First-principles data

DFT-r2SCAN predicts that Pd5Zn2P (Pbam) has a worst-axis resistivity scaling figure of merit ρ$_0$ × λ of 31.1 ×10⁻¹⁶ Ω m².